Q: What does r2SCAN+D3(BJ)-ATM give for XeCl4 (I4/m) (at 4 GPa)?
A: The calculated bandgap energy is 1.30 eV.